Calculated properties

r²SCAN+U+rVV10 predicts that TlCu(CO3)(OH) (#176) has a saturation magnetic polarisation Js of 0.12 T.
LDA predicts that SrYCuSe3 (#63) has a calculated smallest direct gap of 1.235 eV.
r²SCAN+SOC gives Zr2Fe2Ga (#127) a spin magnetization μ₀M of 0.44 T.
LDA (VWN) predicts that CrIr3 (Pm-3m) (-0.75% biaxial strain in the (110) plane) has a magnetic moment per atom of 0.28 μ_B/atom.
SevenNet-l3i5 (machine-learned potential) gives LiSmTe2 (#166) a mean atomic volume of 29.6 Å³/atom.
r2SCAN gives Fe5Si (#164) a maximum on-site magnetic moment of 2.73 μB, a saturation magnetic polarisation Js of 2.12 T, an unsigned degree of spin polarisation at EF of 48 % and an E(lowest non-FM order) − E(FM) of 52 meV per magnetic atom.
r²SCAN with HSE06 band edges predicts that a substitutional carbon impurity at the antimony site in Li3SmSb2 (#164) (under the most favorable growth conditions for the defect) has a formation energy at the VBM for charge state 0 of 1.74 eV and a formation energy at the VBM for charge state -1 of 1.74 eV.
r2SCAN gives LaMg3Al8 (P3m1) a 450 nm reflectance of 77 %, a 550 nm reflectance of 74 %, a 633 nm reflectance of 74 % and a 650 nm reflectance of 74 %.
PBEsol gives Pd2AuTl (#131) (at 2 GPa) a near-Fermi-level density of states (DOS, window half-width ≈ 0.4 eV) of 0.358 states/eV per atom.
r²SCAN+U gives Na6FeF8 (#71) an average QTAIM charge of Na of 0.90 e, an average QTAIM charge of Fe of 1.55 e and an average QTAIM charge of F of -0.87 e.
r2SCAN gives Ba4AgO (Cmcm) a C44 of 9.2 GPa, a C55 of 7.7 GPa and a C66 of 3.6 GPa.
mBEEF predicts that a substitutional zinc impurity at the aluminum site (next to 3 As and 1 P) in Al2BPAs2 (#156) (sublattice concentration 1/8) (remark: doubtful: it includes the strain energy of another functional's geometry) has a substitution energy E_sub of 1.25 eV.
r²SCAN+rVV10 predicts that KAgY2Br8 (#10) has a hole effective mass at 3° from [101] of 0.90 m0, a [10−1] hole mass of 32 m0 and a hole effective mass along the b axis of 35 m0.
r2SCAN predicts that SrHg3 (#194) has a Hg 5d orbital occupancy per atom of 10 and an occupied Hg 5d band center relative to the Fermi level of -7.60 eV.
r²SCAN+U gives Rb2UF6 (#63) (remark: has imaginary modes; without LO-TO splitting) a top zone-centre optical mode of 501 cm-1.
r2SCAN predicts that ScPd2Si2 (#36) has an imaginary dielectric function ε2 (interband only) at 0.5 eV of 50, an imaginary dielectric function ε2 (interband only) at 0.75 eV of 39, an imaginary dielectric function ε2 (interband only) at 1 eV of 31, an imaginary dielectric function ε2 (interband only) at 1.25 eV of 24, an imaginary dielectric function ε2 (interband only) at 1.5 eV of 21 and an imaginary dielectric function ε2 (interband only) at 2 eV of 16.